InAl5 in Pmmm | HSE | volume of the unit cell 109.1 Å³ | number of atoms in the cell 6
orthorhombic NiVB3 in No. 51 | r²SCAN | unit-cell volume (Z = 4) 156.6 Å³
rhombohedral calcium titanate in No. 148 | r²SCAN | unit-cell volume (hexagonal axes) 363.0 Å³ | number of formula units Z 6
tetragonal tin antimonide in No. 123 | PET-OMat-S (machine-learned potential) | cell volume V (Z = 1) 59.02 Å³
orthorhombic ordered Hf0.75Zr0.25S2 in No. 25 | GGA-PBEsol | unit cell volume 237.0 Å³ | number of atoms in the cell 12
orthorhombic holmium manganite | r2SCAN+U | conventional cell volume 224.4 Å³ | number of formula units Z 4
hexagonal niobium phosphide in No. 187 | GGA-PBEsol | unit cell volume 31.14 Å³ | number of atoms in the cell 2
rock-salt germanium selenide | r²SCAN | conventional cell volume (Z = 4) 177.2 Å³ | volume per atom 22.15 Å³